DFT results

| Formula | Symmetry | Functional | Result |
|---|---|---|---|
| perovskite TcCaO3 | - | r²SCAN | cell volume V 231.8 Å³; number of atoms in the cell 20; volume per atom 11.59 Å³ |
| YTiIr2 | P4/mmm | HSE06 | unit cell volume (4 atoms) 68.36 Å³ |
| titanium(IV) oxide | #180 | PBE | unit-cell volume 181.5 Å³; number of atoms in the cell 9 |
| Ni3In | P63/mmc | PET-OMat-S (machine-learned potential) | unit-cell volume (8 atoms) 104.1 Å³ |
| Sn2SbTe2Se | #6 | optB88-vdW | cell volume (12 atoms) 412.1 Å³ |
| Lu5CSe4 | #87 | BLYP | unit cell volume 447.9 Å³; number of atoms in the cell 20 |
| TiZrC | #12 | vdW-DF3-opt1 | unit cell volume 178.3 Å³; number of formula units Z 4; volume per atom 14.86 Å³ |
| NbLi3O8 | #121 | HSE06 | unit-cell volume (Z = 2) 257.0 Å³; volume per atom 10.71 Å³ |